Zr3RuPd2Al3 [P-62m] by DFT (PBEsol) => cell volume V (Z = 1) 155.5 Å³, volume per atom 17.28 Å³
FeRh₂Pb [I4/mmm, #139] by hybrid DFT (HSE06) => conventional cell volume 124.7 Å³, number of atoms in the cell 8
ScInO₃ [C2/m, #12] by DFT (PBEsol) => unit cell volume 252.0 Å³, number of atoms in the cell 20, volume per atom 12.60 Å³
Al₄SiC₄ [P6₃mc, #186] by r2SCANh => unit cell volume (18 atoms) 200.5 Å³